DFT results

Q: What does DFT (r2SCAN) give for amorphous Fe70P17C7B6 (remark: a learned potential made the glass)?
A: The harmonic specific heat at 100 K is 0.246 kJ/(kg K), the harmonic specific heat at 150 K is 0.346 kJ/(kg K), the harmonic specific heat at 200 K is 0.407 kJ/(kg K), the harmonic specific heat at 250 K is 0.445 kJ/(kg K), the harmonic specific heat at 300 K is 0.470 kJ/(kg K) and the harmonic specific heat at 400 K is 0.499 kJ/(kg K).

Task: estimate the r²SCAN+rVV10 result for amorphous silicon boron zinc lanthanum oxide (B/(Si+B+Zn+La) = 0.25, Zn/(Si+B+Zn+La) = 0.16, La/(Si+B+Zn+La) = 0.12) (remark: a learned potential made the glass).
Answer: harmonic specific heat at 100 K 0.250 kJ/(kg K), harmonic specific heat at 150 K 0.363 kJ/(kg K), harmonic specific heat at 200 K 0.456 kJ/(kg K), harmonic specific heat at 250 K 0.532 kJ/(kg K), harmonic specific heat at 300 K 0.596 kJ/(kg K) and harmonic specific heat at 400 K 0.693 kJ/(kg K)

Q: What does r²SCAN+rVV10 give for amorphous Nb39La37Ti24 oxide (remark: a learned potential made the glass)?
A: The harmonic specific heat at 500 K is 0.511 kJ/(kg K) and the harmonic specific heat at 600 K is 0.528 kJ/(kg K).

Q: What does r²SCAN+rVV10 give for a-(Hf0.59Zr0.41)O2 (remark: a learned potential made the glass)?
A: The harmonic specific heat at 500 K is 0.382 kJ/(kg K) and the harmonic specific heat at 600 K is 0.395 kJ/(kg K).